Calculated properties

crystal  space group  method  remark  result
Sb<sub>2</sub>Se<sub>2</sub>Te  R-3m, No. 166  rVV10  -  unit cell volume (hexagonal axes, Z = 3) 450.4 Å³
SrMgPdGe<sub>2</sub>  F222, No. 22  mBEEF  -  unit cell volume (20 atoms) 414.8 Å³
AgGa<sub>4</sub>Se<sub>7</sub>  Pmn2<sub>1</sub>, No. 31  r2SCAN+rVV10  -  unit cell volume 639.4 Å³; number of formula units Z 2; volume per atom 26.64 Å³
L12 FeNi<sub>3</sub>  -  r2SCAN meta-GGA  -  unit cell volume (Z = 1) 43.40 Å³
Pd4Te5S3  R3  GGA-PBE  -  unit cell volume (hexagonal axes, 36 atoms) 805.9 Å³; volume per atom 22.39 Å³
Ba<sub>12</sub>Zn<sub>12</sub>ZrTiS<sub>28</sub>  I4/m, No. 87  HSEsol  -  unit cell volume (108 atoms) 2543 Å³
TaNb<sub>3</sub>Ni<sub>2</sub>  Amm2, No. 38  r2SCAN+SOC  -  unit cell volume 184.6 Å³; number of formula units Z 2; volume per atom 15.38 Å³
AlVO<sub>4</sub>  F-43m, No. 216  BLYP+U  -  unit cell volume 522.3 Å³; number of atoms in the cell 24
In3TeSeS  Cm  PBE+D3(BJ)  -  unit cell volume (24 atoms) 736.6 Å³
U<sub>2</sub>FeIr<sub>3</sub>  P6<sub>3</sub>/mmc, No. 194  r2SCAN meta-GGA  -  unit cell volume 208.4 Å³; number of formula units Z 2
pyrite-type RhSe<sub>2</sub>  -  GGA-PBE  -  unit cell volume 226.5 Å³; number of formula units Z 4; volume per atom 18.88 Å³
Ba<sub>3</sub>In<sub>4</sub>Sn<sub>7</sub>  C2/m, No. 12  r2SCAN meta-GGA  -  unit cell volume 874.4 Å³; number of formula units Z 2
FeMo<sub>2</sub>O<sub>4</sub>  Cmcm, No. 63  r2SCAN+U  -  unit cell volume 313.9 Å³; number of formula units Z 4; volume per atom 11.21 Å³
ReTiB<sub>2</sub>  Amm2, No. 38  SOGGA11  -  unit cell volume 83.21 Å³; number of formula units Z 2
HoTe2O5Cl  P-1  r2SCAN+rVV10  -  unit cell volume 582.5 Å³; number of formula units Z 4
Ti<sub>4</sub>CuAu<sub>3</sub>  P4/nmm, No. 129  r2SCAN meta-GGA  -  unit cell volume (Z = 2) 258.7 Å³
Na4Zr2Si3O12  R-3c  r2SCAN meta-GGA  -  unit cell volume (hexagonal axes, 126 atoms) 1620 Å³
TiMo<sub>3</sub>  P4/mmm, No. 123  vdW-DF2  -  unit cell volume (Z = 1) 66.87 Å³
In<sub>2</sub>Ga<sub>2</sub>As<sub>3</sub>Bi  P3m1, No. 156  vdW-DF-cx  -  unit cell volume 228.4 Å³; number of formula units Z 1
kesterite-type Cu<sub>2</sub>ZnSnSe<sub>4</sub>  -  r2SCAN+D3(BJ)-ATM  -  unit cell volume (Z = 2) 364.9 Å³
NaGaSeTe  P-6m2  PBE+D3(BJ)  doubtful  unit cell volume (Z = 2) 236.2 Å³; volume per atom 29.53 Å³
SrMgAu<sub>2</sub>Ga<sub>2</sub>  C2/m, No. 12  MACE-MPA-0 (machine-learned potential)  -  unit cell volume (12 atoms) 261.5 Å³; volume per atom 21.80 Å³
Cr2Pd3Pt3  Fmmm  r2SCAN meta-GGA  -  unit cell volume 470.8 Å³; number of atoms in the cell 32
Y<sub>2</sub>Pt<sub>2</sub>Zn  Immm, No. 71  r2SCAN meta-GGA  -  unit cell volume 205.2 Å³; number of formula units Z 2